We ran DFT (r2SCAN) on Pd8InSe2 in Cm and found that its mean atomic volume is 16.2 Å3/atom. We ran r2SCAN and r2SCAN+rVV10 on BaGeAs2 in I-42d and found that its clamped-ion dielectric permittivity ε(∞) is 11.0, its ε_ion is 7.20, its refr. index is 3.32, its birefringence is 0.300, its reflectance R (hν < Eg) is 0.288 and its electronic polarizability is 20.5 Å³ per formula unit.